DFT results

## KFePO₄ (P2₁/c, no. 14)
HSE06 results
sizes of the largest moments within atomic spheres (Fe): 3.39 μB

## C₆H₈Cl₂CuN₄ (P1̄, no. 2)
HSE06 results
sizes of the largest moments within atomic spheres (Cu): 0.70 μB

## YCo₂SiP (I4mm, no. 107)
HSE06 results
sizes of the largest moments within atomic spheres (Co): 0.95 μB

## Sr₂NiF₆ (P4₂/mnm, no. 136)
HSE06 results
sizes of the largest moments within atomic spheres (Ni): 1.77 μB

## K₂MnSn₃O₈ (R3m, no. 160)
HSE06 results
sizes of the largest moments within atomic spheres (Mn): 4.18 μB

## CaEuFeNbO6 (F-43m)
HSE06 results
sizes of the largest moments within atomic spheres (Eu): 6.83 μB
sizes of the largest moments within atomic spheres (Fe): 4.03 μB
sizes of the largest moments within atomic spheres (O): 0.10 μB

## Ba₂NbOS₃ (Immm, no. 71)
HSE06 results
sizes of the largest moments within atomic spheres (Nb): 0.40 μB

## PtAu(SO₄)₂ (C2/m, no. 12)
HSE06 results
sizes of the largest moments within atomic spheres (Pt): 0.57 μB

## Ti₃O₅ (C2/m, no. 12)
HSE06 results
sizes of the largest moments within atomic spheres (Ti): 0.60 μB

## K₃Cu₂InF₉ (C2/m, no. 12)
HSE06 results
sizes of the largest moments within atomic spheres (Cu): 0.44 μB

## Ca₂MgPtO₆ (C2/m, no. 12)
HSE06 results
sizes of the largest moments within atomic spheres (Pt): 0.65 μB
sizes of the largest moments within atomic spheres (O): 0.21 μB

## MgMnF6 (P-31c)
HSE06 results
sizes of the largest moments within atomic spheres (Mn): 2.52 μB